rhombohedral BiI3 in R-3 by HSE06 + SOC -> intrinsic σ/τ at 900 K 0.00017 ×10¹⁸ per Ω m s
RhAs3 in Im-3 by r²SCAN + SOC (remark: The undoped crystal's own electrons and holes change the coefficient by 10 μV/K or more up to 10¹⁸ per cm³ at 300 K, up to 10¹⁹ at 600 K and up to 10¹⁹ at 900 K, and the second set's often at heavier doping and lower temperature too. Those values hang on the gap, and on giving electrons and holes the same relaxation time. r2SCAN can close a real gap. HSE06 gives these bands a gap of 0.04 eV) -> intrinsic σ/τ at room temperature 1.1 ×10¹⁸ per Ω m s, intrinsic σ/τ at 600 K 3.2 ×10¹⁸ per Ω m s, intrinsic σ/τ at 900 K 5.8 ×10¹⁸ per Ω m s
Zr$_2$Pd$_2$AlSb in I$\bar{4}$2d by r²SCAN + SOC (remark: The undoped crystal's own electrons and holes change the coefficient by 10 μV/K or more up to 10¹⁹ per cm³ at 600 K and up to 10²⁰ at 900 K, and the second set's often at heavier doping and lower temperature too. Those values, of which some even have their sign reversed, hang on the gap, and on giving electrons and holes the same relaxation time. HSE06 gives these bands a gap of 0.79 eV) -> relaxation-time-normalized electrical conductivity of the undoped crystal parallel to the a axis at 600 K 0.027 ×10¹⁸ per Ω m s, relaxation-time-normalized electrical conductivity of the undoped crystal parallel to the a axis at 900 K 0.42 ×10¹⁸ per Ω m s, undoped conductivity σ along lattice vector c divided by scattering time τ at 600 K 0.020 ×10¹⁸ per Ω m s, undoped conductivity σ along lattice vector c divided by scattering time τ at 900 K 0.32 ×10¹⁸ per Ω m s
Ag2Cr2O7 in P-1 by r²SCAN + SOC (remark: The undoped crystal's own electrons and holes change the coefficient by 10 μV/K or more up to 10¹⁸ per cm³ at 900 K, and the second set's often at heavier doping and lower temperature too. Those values hang on the gap, and on giving electrons and holes the same relaxation time. r2SCAN usually makes a gap too narrow. HSE06 gives these bands a gap of 2.42 eV) -> σ/τ (undoped, best-conducting axis, 900 K) 0.0025 ×10¹⁸ per Ω m s, second-highest principal conductivity over scattering time at 900 K without doping 0.0015 ×10¹⁸ per Ω m s, undoped σ/τ along the least conducting axis at 900 K 0.00081 ×10¹⁸ per Ω m s
stannite AZTS by HSE06 + SOC -> relaxation-time-normalized electrical conductivity of the undoped crystal parallel to the a axis at 900 K 0.0018 ×10¹⁸ per Ω m s, undoped conductivity σ along lattice vector c divided by scattering time τ at 900 K 0.0015 ×10¹⁸ per Ω m s
skippenite (Bi$_2$TeSe$_2$) in R$\bar{3}$m by r²SCAN + SOC (remark: The undoped crystal's own electrons and holes change the coefficient by 10 μV/K or more up to 10¹⁹ per cm³ at 300 K, up to 10²⁰ at 600 K and up to 10²⁰ at 900 K, and the second set's often at heavier doping and lower temperature too. Those values, of which some even have their sign reversed, hang on the gap, and on giving electrons and holes the same relaxation time. r2SCAN usually makes a gap too narrow. HSE06 gives these bands a gap of 0.19 eV) -> relaxation-time-normalized electrical conductivity of the undoped crystal parallel to the a axis at room temperature 0.33 ×10¹⁸ per Ω m s, relaxation-time-normalized electrical conductivity of the undoped crystal parallel to the a axis at 600 K 2.1 ×10¹⁸ per Ω m s, relaxation-time-normalized electrical conductivity of the undoped crystal parallel to the a axis at 900 K 5.1 ×10¹⁸ per Ω m s, undoped conductivity σ along lattice vector c divided by scattering time τ at room temperature 0.037 ×10¹⁸ per Ω m s, undoped conductivity σ along lattice vector c divided by scattering time τ at 600 K 0.28 ×10¹⁸ per Ω m s, undoped conductivity σ along lattice vector c divided by scattering time τ at 900 K 0.85 ×10¹⁸ per Ω m s
Bi$_2$GeS$_4$ in R$\bar{3}$m by HSE06 + SOC -> intrinsic σ/τ at 600 K 0.0060 ×10¹⁸ per Ω m s, intrinsic σ/τ at 900 K 0.12 ×10¹⁸ per Ω m s
SrSc$_2$S$_4$ in Pnma by r²SCAN + SOC -> intrinsic σ/τ at 900 K 0.00014 ×10¹⁸ per Ω m s
silicon ditelluride (SiTe$_2$) in P2$_1$/c by r²SCAN + SOC (remark: The undoped crystal's own electrons and holes change the coefficient by 10 μV/K or more up to 10¹⁸ per cm³ at 900 K, and the second set's often at heavier doping and lower temperature too. Those values hang on the gap, and on giving electrons and holes the same relaxation time. r2SCAN usually makes a gap too narrow. HSE06 gives these bands a gap of 1.17 eV) -> σ/τ (undoped, best-conducting axis, 600 K) 0.0020 ×10¹⁸ per Ω m s, σ/τ (undoped, best-conducting axis, 900 K) 0.054 ×10¹⁸ per Ω m s, second-highest principal conductivity over scattering time at 600 K without doping 0.0014 ×10¹⁸ per Ω m s, second-highest principal conductivity over scattering time at 900 K without doping 0.036 ×10¹⁸ per Ω m s, undoped σ/τ along the least conducting axis at 600 K 0.0013 ×10¹⁸ per Ω m s, undoped σ/τ along the least conducting axis at 900 K 0.034 ×10¹⁸ per Ω m s
stannite Cu2CdSiTe4 in I-42m by HSE06 + SOC -> relaxation-time-normalized electrical conductivity of the undoped crystal parallel to the a axis at 600 K 0.00013 ×10¹⁸ per Ω m s, relaxation-time-normalized electrical conductivity of the undoped crystal parallel to the a axis at 900 K 0.0082 ×10¹⁸ per Ω m s, undoped conductivity σ along lattice vector c divided by scattering time τ at 600 K 0.00011 ×10¹⁸ per Ω m s, undoped conductivity σ along lattice vector c divided by scattering time τ at 900 K 0.0070 ×10¹⁸ per Ω m s
LiBeP in P4/nmm by r²SCAN + SOC -> relaxation-time-normalized electrical conductivity of the undoped crystal parallel to the a axis at 900 K 0.0012 ×10¹⁸ per Ω m s, undoped conductivity σ along lattice vector c divided by scattering time τ at 900 K 0.00029 ×10¹⁸ per Ω m s
TiFe$_4$Si$_3$ in P4/mmm by r²SCAN + SOC (remark: The undoped crystal's own electrons and holes change the coefficient by 10 μV/K or more up to 10¹⁹ per cm³ at 300 K, up to 10²⁰ at 600 K and up to 10²⁰ at 900 K, and the second set's often at heavier doping and lower temperature too. Those values hang on the gap, and on giving electrons and holes the same relaxation time. HSE06 gives these bands a gap of 1.10 eV) -> intrinsic σ/τ at room temperature 0.36 ×10¹⁸ per Ω m s, intrinsic σ/τ at 600 K 4.4 ×10¹⁸ per Ω m s, intrinsic σ/τ at 900 K 13 ×10¹⁸ per Ω m s